DFT results

cubic PtIn4 intermetallic in Pm-3m, cubic was studied in LDA, where its volume of the unit cell equals 135.1 Å³, its number of atoms in the cell equals 5 and its volume per atom equals 27.03 Å³.
Within r2SCAN, tetragonal barium strontium titanium oxide (BaSr2Ti2O7) in I4/mmm, tetragonal is found to have a volume of the unit cell of 319.4 Å³ and a number of atoms in the cell of 24.
Sn3Si5 in R3m was studied in PBEsol, where its volume of the unit cell (hexagonal axes, 24 atoms) equals 603.3 Å³.
Within PBEsol, CsCl-type PbLi is found to have a volume of the unit cell of 43.25 Å³ and a number of atoms in the cell of 2.